Calculated properties

crystal	space group	theory	remark	result
TiNb2Al2	P4/mbm	HSEsol+SOC	-	cell volume 165.2 Å³; number of atoms in the cell 10
C15 YIr2	Fd-3m	MACE-MPA-0 (a learned potential that was trained on PBE), at its own relaxed structure and not DFT's	-	conventional cell volume (24 atoms) 436.3 Å³; volume per atom 18.18 Å³
Pd6Ga2C	Fm-3m	PBEsol	-	unit cell volume (36 atoms) 498.2 Å³
Lu2Hf2O7	C2/m	PBEsol	-	unit-cell volume 340.2 Å³; number of formula units Z 2
wurtzite BP	-	LDA	-	volume of the conventional unit cell (4 atoms) 45.36 Å³
halite (NaCl)	-	RPBE	-	volume of the conventional unit cell (Z = 4) 199.3 Å³
NaAgH2O2	C2	LDA	doubtful: it relaxed to a cell whose proportions differ from the given one's by over 8%	volume of the unit cell (12 atoms) 116.4 Å³
Zn2Cd2S3Se	Pmm2	LDA	-	cell volume 178.1 Å³; number of atoms in the cell 8